When CaZrN2 (space group R-3m, #166) is calculated with DFT (r2SCAN), the vibrational entropy (50 K) is 2.4 J/(mol K), the vibrational entropy (100 K) is 14.4 J/(mol K), the vibrational entropy (200 K) is 46.0 J/(mol K), the vibrational entropy (298 K) is 74.4 J/(mol K), the vibrational entropy (600 K) is 136.0 J/(mol K) and the vibrational entropy (1000 K) is 184.8 J/(mol K). We ran DFT (r2SCAN) on Ba3PdSn2O9 (space group P-3m1) and found that its vibrational entropy (50 K) is 26 J/(mol K), its vibrational entropy (100 K) is 102 J/(mol K), its vibrational entropy (200 K) is 253 J/(mol K), its vibrational entropy (298 K) is 370 J/(mol K), its vibrational entropy (600 K) is 608 J/(mol K) and its vibrational entropy (1000 K) is 792 J/(mol K).